{"compound": "low-cristobalite GaPO4", "system": "at 300 K", "method": "r²SCAN", "isochoric heat capacity [MJ/(m³ K)]": 1.90}
{"compound": "tetragonal C8H4CuN4NiS4", "space_group": "#131", "system": "at 300 K", "method": "r2SCAN+rVV10", "isochoric heat capacity [MJ/(m³ K)]": 1.23}
{"compound": "monoclinic Ba1 O8 P2 Pt1", "space_group": "#12", "system": "at 300 K", "method": "r²SCAN", "isochoric heat capacity [MJ/(m³ K)]": 2.03}
{"compound": "orthorhombic C4H4Li2O6", "space_group": "#20", "system": "at 300 K", "method": "r2SCAN+rVV10", "isochoric heat capacity [MJ/(m³ K)]": 2.06}
{"compound": "α-EuB2O4", "system": "at 300 K", "method": "r²SCAN", "isochoric heat capacity [MJ/(m³ K)]": 2.07}